First-principles data

Task: estimate the mBEEF result for Sc₂AuAl in No. 123.
Answer: cell volume V (Z = 1) 77.75 Å³

Q: What does PBE give for HgTiNSb in No. 156?
A: The cell volume V (4 atoms) is 97.83 Å³ and the volume per atom is 24.46 Å³.

Task: estimate the PBEsol result for GeSiCSn in No. 160.
Answer: cell volume V (hexagonal axes, Z = 3) 221.3 Å³

Task: estimate the PBEsol result for NaLaTi2O6 in P4/mmm.
Answer: cell volume V 115.6 Å³ and number of formula units Z 1

Q: What does PBE+D3(BJ) give for SbVSe₄ in No. 187?
A: The cell volume V is 133.6 Å³, the number of atoms in the cell is 6 and the volume per atom is 22.27 Å³.

Q: What does r2SCAN give for V₄Ni₅ in No. 139?
A: The cell volume V is 208.1 Å³, the number of atoms in the cell is 18 and the volume per atom is 11.56 Å³.

Task: estimate the SevenNet-0+D3(BJ) (machine-learned potential) result for Si2H2Cl4 in P21/c.
Answer: cell volume V (16 atoms) 362.7 Å³

Q: What does TM give for BeCu₂Br₄ in No. 121?
A: The cell volume V is 319.5 Å³ and the number of formula units Z is 2.

Task: estimate the r2SCAN result for Mg₂FeRuGe₂ in No. 72.
Answer: cell volume V 400.1 Å³ and number of atoms in the cell 24

Task: estimate the r2SCAN result for HfSiO₄ in No. 4.
Answer: cell volume V (Z = 4) 483.2 Å³ and volume per atom 20.13 Å³

Task: estimate the PBEsol result for zinc-blende BP.
Answer: cell volume V (8 atoms) 92.61 Å³ and volume per atom 11.58 Å³

Task: estimate the PET-OMat-S (machine-learned potential) result for AlBP₂ in No. 26.
Answer: cell volume V (8 atoms) 128.2 Å³

Q: What does r2SCAN+rVV10 give for Ti4Ge2N7 in P-3m1?
A: The cell volume V is 134.8 Å³ and the number of atoms in the cell is 13.

Task: estimate the r2SCAN result for Na₂EuScO₄ in No. 166.
Answer: cell volume V (hexagonal axes, 24 atoms) 313.4 Å³

Task: estimate the Tersoff (force field) result for hexagonal-diamond Ge in P63/mmc.
Answer: cell volume V 90.50 Å³, number of atoms in the cell 4 and volume per atom 22.63 Å³

Q: What does r2SCAN+rVV10 give for Na2PuCl5 in Cmcm?
A: The cell volume V is 968.6 Å³ and the number of formula units Z is 4.

Q: What does rVV10 give for Zr₄S₂TeSe₅ in No. 1 (remark: doubtful: it relaxed to a cell whose proportions differ from the given one's by over 8%)?
A: The cell volume V is 315.1 Å³ and the number of formula units Z is 1.

Q: What does PET-OMAD-S (machine-learned potential) give for PtBr₃ in No. 150?
A: The cell volume V (Z = 3) is 320.3 Å³ and the volume per atom is 26.69 Å³.

Task: estimate the PET-MAD-S 1.6 (machine-learned potential) result for SrPd₂AsBi in No. 107.
Answer: cell volume V (Z = 2) 229.3 Å³

Q: What does PET-OMat-S (machine-learned potential) give for NbW4Mo in P3m1?
A: The cell volume V is 98.39 Å³ and the number of atoms in the cell is 6.

Q: What does r2SCAN give for Pr₂GaSbO₇ in No. 74?
A: The cell volume V (44 atoms) is 576.0 Å³.

Q: What does MACE-MPA-0 (machine-learned potential) give for Mn₆SSe₄Te in No. 156?
A: The cell volume V is 325.0 Å³, the number of atoms in the cell is 12 and the volume per atom is 27.08 Å³.

Task: estimate the OFR2 result for ZnGePAs in No. 160.
Answer: cell volume V (hexagonal axes) 253.1 Å³ and number of atoms in the cell 12

Q: What does r2SCAN give for Fe₂Pt in No. 123?
A: The cell volume V is 160.3 Å³, the number of formula units Z is 4 and the volume per atom is 13.36 Å³.